{"compound": "Pt3S4O2", "space_group": "R3", "method": "HSE06+D3(BJ)", "incompressibility [GPa]": 73}
{"compound": "erbium nickelate perovskite", "space_group": "No. 14", "method": "r²SCAN+U", "incompressibility [GPa]": 200}